Tl2Hg6Te7 [P42nm, tetragonal] by DFT-r2SCAN → net moment per formula unit 0.00 μB